Simulation summary

Q: What does PBEsol give for the (221) surface of Mg2Pd2H [Cmce]?
A: The electron work function is 4.18 eV.

Task: estimate the r2SCAN result for BaGe2P2 [P42mc] (remark: signs depend on the cell's orientation).
Answer: r33^el -3.02 pm/V, r51^el -0.58 pm/V and r13^el -0.54 pm/V

Task: estimate the r2SCAN result for BaN4 [P-1].
Answer: daylight transmission at 10 nm thickness 78 %, spectral width of the hyperbolic regime 0.70 eV and mean interband ε″ (800–2500 nm) 17

Q: What does HSE06 give for a C–As defect pair (C_i–As_C) in diamond (C) (remark: shallow levels aren't counted)?
A: The highest stable charge state is 2 e and the minimum stable defect charge q is -1 e.

Q: What does r2SCAN give for SrPd2Sb [R-3m]?
A: The resistivity–mean free path product along the worst axis is 111 ×10⁻¹⁶ Ω m².

Q: What does LDA give for chalcopyrite CdSnAs2 [I-42d] (+3% uniaxial strain along [110], other dimensions held)?
A: The lowest optical phonon frequency at Γ (imaginary shown as negative) is 46.56 cm-1.

Q: What does r2SCAN+SOC give for a neutral Pt vacancy (V_Pt) (site 1 of 5) in WPt14Pd [P4/mmm] (32-atom supercell, referenced to the pure elements) (remark: doubtful: it includes the strain energy of another functional's geometry)?
A: The energy of formation is 0.77 eV.

Q: What does B3LYP give for Rb2AgVS4 [Fddd]?
A: The calculated E_g^dir is 2.90 eV.

Task: estimate the SOGGA result for neutral interstitial Ar (Ar_i) in TlGaO2 [Ima2] (32-atom supercell, referenced to the pure elements) (remark: doubtful: it includes the strain energy of another functional's geometry).
Answer: energy of formation 3.32 eV

Q: What does r2SCAN give for IrPdSi2 [Pmc21] (remark: metallic, and in good metals electrons carry most of the heat)?
A: The Wiedemann–Franz electronic thermal conductivity at 300 K is 20 W/mK, the K/G is 2.12, the speed of sound (longitudinal) is 5.58 km/s, the shear wave velocity is 3.00 km/s, the Debye sound velocity v_D is 3.35 km/s, the characteristic Debye temperature Θ is 409 K and the κ_ph,min is 1.1 W/mK.

Task: estimate the r2SCAN result for Sb2O(SO4)2 [P41212].
Answer: S quadrupolar coupling magnitude 3.95 MHz and S NQR frequency ν_NQR (highest line) 2.09 MHz

Task: estimate the r2SCAN+rVV10 result for SnSbSe3 [P21/m].
Answer: vibrational Helmholtz energy A_vib at 50 K 18 meV per atom, vibrational Helmholtz energy A_vib at 100 K 11 meV per atom, vibrational Helmholtz energy A_vib at 200 K -18 meV per atom, vibrational Helmholtz energy A_vib at 298 K -58 meV per atom, vibrational Helmholtz energy A_vib at 600 K -227 meV per atom and vibrational Helmholtz energy A_vib at 1000 K -511 meV per atom

Task: estimate the r2SCAN result for Pt3AgZn4 [Pmmm].
Answer: Pt 5d partial density of states at the Fermi level per eV per Pt atom 0.20, Ag 4d partial density of states at the Fermi level per eV per Ag atom 0.030 and Zn 3d partial density of states at the Fermi level per eV per Zn atom 0.008

Task: estimate the r2SCAN+rVV10 with HSE06 band edges result for Hg on the Ge site (Hg_Ge) in Hg2GeO4 [Fddd] (assuming phase equilibrium with the bulk decomposition products) (remark: further charges may be stable).
Answer: energy of formation for net charge -1 with the electron chemical potential at the VBM 5.05 eV and energy of formation for net charge -2 with the electron chemical potential at the VBM 6.89 eV

Q: What does r2SCAN give for RbBiO2 [C2/c]?
A: The number of 4p electrons per rubidium atom in filled states is 6.0, the occupied Rb 4p band center relative to the valence band maximum is -9.87 eV, the number of 6s electrons per bismuth atom in filled states is 1.6, the occupied Bi 6s band center relative to the valence band maximum is -8.53 eV, the number of 6p electrons per bismuth atom in filled states is 1.6 and the occupied Bi 6p band center relative to the valence band maximum is -2.96 eV.

Q: What does r2SCAN give for SrMg2Au [Cmcm]?
A: The real part of the dielectric function at 633 nm is -6.5 and the imaginary permittivity ε″ at 633 nm is 12.